Simulation summary

ensemble Monte Carlo (on r2SCAN's valleys corrected by HSE06) gives PbSi₂O₆ in P3̄1m (bands: hse06, direction: fastest, kelvin: 300, field: 100, length: 50) a MC-simulated electron mobility μn along the applied field of 330 cm²/(V s).